orthorhombic NaClO4 [Cmcm, #63] by r2SCAN -> S_vib(50 K) 18.0 J/(mol K), S_vib(100 K) 51.0 J/(mol K), S_vib(200 K) 100.8 J/(mol K), S_vib(298 K) 137.4 J/(mol K), S_vib(600 K) 218.4 J/(mol K), S_vib(1000 K) 288.0 J/(mol K); vs measured: standard entropy = 142.3 J/(mol K) (298 K)
MgBi2F12 [P-1, #2] by r2SCAN+rVV10 -> S_vib(50 K) 42 J/(mol K), S_vib(100 K) 123 J/(mol K), S_vib(200 K) 272 J/(mol K), S_vib(298 K) 387 J/(mol K), S_vib(600 K) 622 J/(mol K), S_vib(1000 K) 808 J/(mol K)
CsTbSiS4 [P212121] by r2SCAN+rVV10 -> S_vib(50 K) 35.0 J/(mol K), S_vib(100 K) 85.4 J/(mol K), S_vib(200 K) 167.3 J/(mol K), S_vib(298 K) 225.4 J/(mol K), S_vib(600 K) 339.5 J/(mol K), S_vib(1000 K) 427.0 J/(mol K)
CoK2Se2 [Ibam, #72] by r2SCAN+rVV10 -> S_vib(50 K) 29.5 J/(mol K), S_vib(100 K) 81.0 J/(mol K), S_vib(200 K) 154.5 J/(mol K), S_vib(298 K) 201.5 J/(mol K), S_vib(600 K) 287.0 J/(mol K), S_vib(1000 K) 350.5 J/(mol K)
Ca2HfZrO6 [P21/c] by r2SCAN -> S_vib(50 K) 11 J/(mol K), S_vib(100 K) 48 J/(mol K), S_vib(200 K) 134 J/(mol K), S_vib(298 K) 207 J/(mol K), S_vib(600 K) 361 J/(mol K), S_vib(1000 K) 483 J/(mol K)
Mg7Si8O22(O2) [C2/m] by r2SCAN -> S_vib(50 K) 20 J/(mol K), S_vib(100 K) 94 J/(mol K), S_vib(200 K) 316 J/(mol K), S_vib(298 K) 534 J/(mol K), S_vib(600 K) 1053 J/(mol K), S_vib(1000 K) 1505 J/(mol K)
Rh2KAs2 [I4/mmm, #139] by r2SCAN -> S_vib(50 K) 19.0 J/(mol K), S_vib(100 K) 59.0 J/(mol K), S_vib(200 K) 126.0 J/(mol K), S_vib(298 K) 171.5 J/(mol K), S_vib(600 K) 256.0 J/(mol K), S_vib(1000 K) 319.0 J/(mol K)
Ba3Mn2S6 [I4/mmm] by r2SCAN+rVV10 -> S_vib(50 K) 44 J/(mol K), S_vib(100 K) 136 J/(mol K), S_vib(200 K) 285 J/(mol K), S_vib(298 K) 385 J/(mol K), S_vib(600 K) 571 J/(mol K), S_vib(1000 K) 711 J/(mol K)
MnMgTe2 [P-4m2, #115] by r2SCAN+rVV10 -> S_vib(50 K) 31.6 J/(mol K), S_vib(100 K) 69.2 J/(mol K), S_vib(200 K) 125.2 J/(mol K), S_vib(298 K) 162.0 J/(mol K), S_vib(600 K) 229.6 J/(mol K), S_vib(1000 K) 280.4 J/(mol K)
Co2NbGa [Fm-3m] by r2SCAN -> S_vib(50 K) 5.2 J/(mol K), S_vib(100 K) 28.8 J/(mol K), S_vib(200 K) 78.4 J/(mol K), S_vib(298 K) 114.0 J/(mol K), S_vib(600 K) 181.2 J/(mol K), S_vib(1000 K) 231.2 J/(mol K)
Gd2GeO5 [P21/c, #14] by r2SCAN -> S_vib(50 K) 13.6 J/(mol K), S_vib(100 K) 48.0 J/(mol K), S_vib(200 K) 118.4 J/(mol K), S_vib(298 K) 175.2 J/(mol K), S_vib(600 K) 296.0 J/(mol K), S_vib(1000 K) 393.6 J/(mol K)
MnInVF6 [C2] by r2SCAN+U -> S_vib(50 K) 46.8 J/(mol K), S_vib(100 K) 105.3 J/(mol K), S_vib(200 K) 203.4 J/(mol K), S_vib(298 K) 276.3 J/(mol K), S_vib(600 K) 421.2 J/(mol K), S_vib(1000 K) 533.7 J/(mol K)
spinel Rh2MnO4 by r2SCAN+U -> S_vib(50 K) 5.6 J/(mol K), S_vib(100 K) 24.5 J/(mol K), S_vib(200 K) 72.8 J/(mol K), S_vib(298 K) 119.0 J/(mol K), S_vib(600 K) 222.6 J/(mol K), S_vib(1000 K) 308.0 J/(mol K)
GeV2O4F2 [Pnma, #62] by r2SCAN+U -> S_vib(50 K) 6.3 J/(mol K), S_vib(100 K) 30.6 J/(mol K), S_vib(200 K) 95.4 J/(mol K), S_vib(298 K) 153.9 J/(mol K), S_vib(600 K) 286.2 J/(mol K), S_vib(1000 K) 394.2 J/(mol K)
GaNiF6 [R-3, #148] by r2SCAN+U -> S_vib(50 K) 8.0 J/(mol K), S_vib(100 K) 37.6 J/(mol K), S_vib(200 K) 108.0 J/(mol K), S_vib(298 K) 168.0 J/(mol K), S_vib(600 K) 292.8 J/(mol K), S_vib(1000 K) 391.2 J/(mol K)
Mo9Se11 [P63/m, #176] by r2SCAN -> S_vib(50 K) 76 J/(mol K), S_vib(100 K) 230 J/(mol K), S_vib(200 K) 494 J/(mol K), S_vib(298 K) 674 J/(mol K), S_vib(600 K) 1010 J/(mol K), S_vib(1000 K) 1264 J/(mol K)